Computed values

With MACE-MPA-0 (machine-learned potential), we obtain for AlTi4Sb in C2/m, No. 12 a unit cell volume of 209.4 Å³ and a number of formula units Z of 2.

With r²SCAN, we obtain for FeRuSc2O6 in P4/mmm, No. 123 a volume of the conventional unit cell (Z = 1) of 111.2 Å³.

With GGA-PBEsol, we obtain for RuMnP2 in Pmn2_1, No. 31 a unit-cell volume (Z = 2) of 96.57 Å³.

With r²SCAN, we obtain for MnSi2 (manganese disilicide) in I4/mmm, No. 139 a volume of the conventional unit cell (6 atoms) of 69.28 Å³.

Calculations on Cd2ThSiP4 in I-42m, No. 121 with r²SCAN yield a volume of the conventional unit cell (Z = 2) of 342.7 Å³.

Calculations on C16H16BLiO20 in I-4, No. 82 with r²SCAN+rVV10 yield a conventional cell volume (Z = 2) of 1065 Å³.

With GGA-PBEsol, we obtain for Nb7Si in I4/mmm, No. 139 a conventional cell volume of 270.8 Å³ and a number of atoms in the cell of 16.

With r²SCAN, we obtain for RuKO3 in Pm-3m, No. 221 a unit-cell volume (5 atoms) of 58.14 Å³.

With GGA-PBEsol, we obtain for L12 SnPd3 in Pm-3m, No. 221 a volume of the conventional unit cell of 62.79 Å³ and a number of formula units Z of 1.

Calculations on Ga2ZnGeP4 in I-4, No. 82 with r²SCAN+rVV10 yield a conventional cell volume (16 atoms) of 318.1 Å³.

With GGA-PBE, we obtain for Mn3Ge in Pm-3m, No. 221 a unit cell volume of 48.67 Å³ and a number of formula units Z of 1.

Calculations on ZrSPo in Pnma, No. 62 with rVV10 yield a cell volume (12 atoms) of 345.4 Å³.

Calculations on Cu2Fe2Co2SnGe3 in Pmm2 with r²SCAN (remark: doubtful) yield a unit cell volume of 136.2 Å³ and a number of atoms in the cell of 10.

Calculations on BeMgLi2H6 in P2_1/m, No. 11 with r²SCAN yield a cell volume V (Z = 2) of 168.6 Å³ and a volume per atom of 8.430 Å³.

Calculations on elpasolite CLYC with r²SCAN yield a unit-cell volume of 1155 Å³, a number of atoms in the cell of 40 and a volume per atom of 28.88 Å³.

Calculations on Ga3Co3Mn3Nb2Ta in Imm2, No. 44 with GGA-PBEsol yield a volume of the conventional unit cell of 303.8 Å³ and a number of atoms in the cell of 24.